## Ca4Al3CoO10 (C2)
PBEsol results
remark: another spin order may be lower
magnetic moment: 2.00 μB/formula unit